DFT results

DFT-r2SCAN gives trigonal PbCd<sub>2</sub>Se<sub>3</sub> (P-3m1) a unit cell volume (Z = 1) of 150.3 Å³.
DFT-r2SCAN predicts that CoAu2Sn4 (C2/m) has a conventional cell volume of 304.2 Å³ and a number of atoms in the cell of 14.
r2SCAN+rVV10 gives Cs4Rb3NaBr8 (R-3m) a unit-cell volume (hexagonal axes) of 1996 Å³ and a number of formula units Z of 3.
MEAM (force field) predicts that orthorhombic CoPt (Pmma) has a unit cell volume of 54.06 Å³ and a number of atoms in the cell of 4.
r2SCAN+U gives K2Cu(SeO3)2 (C2/m) a volume of the unit cell (22 atoms) of 332.0 Å³.
PBE+D3(BJ) predicts that rhombohedral NbSbI (R3m) has a volume of the unit cell (hexagonal axes, Z = 3) of 237.4 Å³.
DFT-PBE gives rhombohedral PbZnS<sub>2</sub> (R-3m) a unit cell volume (hexagonal axes) of 257.3 Å³ and a number of atoms in the cell of 12.
DFT-PBEsol predicts that tetragonal SrLa<sub>3</sub>Mg<sub>4</sub> (I4<sub>1</sub>/amd) has a unit cell volume of 992.4 Å³, a number of atoms in the cell of 32 and a volume per atom of 31.01 Å³.
r2SCAN+rVV10 gives tetragonal SnPbO<sub>2</sub> (P4mm) a volume of the conventional unit cell of 73.43 Å³, a number of atoms in the cell of 4 and a volume per atom of 18.36 Å³.
r2SCAN+D3(BJ) gives tetragonal Cu<sub>2</sub>PS<sub>4</sub> (I-42m) a cell volume V of 262.6 Å³ and a number of formula units Z of 2.
PET-MAD-S 1.6 (machine-learned potential) predicts that hexagonal Zn<sub>3</sub>S<sub>2</sub>Se (P6<sub>3</sub>mc) has a unit-cell volume (12 atoms) of 247.7 Å³.
DFT-PBE predicts that YAlO3 (I4/mcm) has a unit cell volume of 206.5 Å³ and a number of formula units Z of 4.
DFT-r2SCAN predicts that Nb<sub>2</sub>SnC MAX phase has a cell volume of 127.3 Å³ and a number of formula units Z of 2.
r2SCAN+rVV10 predicts that tetragonal RbMnSb (P4/nmm) has a conventional cell volume of 186.2 Å³, a number of formula units Z of 2 and a volume per atom of 31.03 Å³.
PBE+D3(BJ) predicts that cubic KNa<sub>3</sub>H<sub>4</sub> (Pm-3m) has a unit cell volume of 126.3 Å³ and a number of formula units Z of 1.
DFT-r2SCAN predicts that tetragonal Ag2Ge2Nd (I4/mmm) has a cell volume of 202.9 Å³ and a number of atoms in the cell of 10.
r2SCAN+rVV10 predicts that RhAl5 (P4/mmm) has a volume of the conventional unit cell of 90.88 Å³, a number of atoms in the cell of 6 and a volume per atom of 15.15 Å³.
revPBE+D3 predicts that Na2SiO3 (Cmc21) has a unit cell volume of 308.2 Å³ and a number of formula units Z of 4.
PET-OMAD-S+D3(BJ) (machine-learned potential) gives orthorhombic Ta<sub>2</sub>O<sub>5</sub> (Pmmn) (remark: doubtful) a volume of the unit cell of 191.2 Å³ and a number of formula units Z of 2.
MACE-MPA-0 (machine-learned potential) gives YLuO3 (C2/m) a unit cell volume of 265.9 Å³ and a number of formula units Z of 4.
DFT-PBE gives beta1-Cu<sub>3</sub>Al (Fm-3m) a volume of the conventional unit cell (16 atoms) of 200.0 Å³.
DFT-r2SCAN predicts that ScWC2 (P63/mmc) has a volume of the unit cell of 88.56 Å³ and a number of atoms in the cell of 8.
PET-OMat-S (machine-learned potential) gives orthorhombic BaPdSi<sub>2</sub>Ge (Fmm2) a unit-cell volume of 420.5 Å³ and a number of formula units Z of 4.
PET-MAD-S 1.6 (machine-learned potential) gives trigonal HgCd<sub>2</sub>S<sub>2</sub>Te (P3m1) a cell volume V of 342.9 Å³ and a number of formula units Z of 2.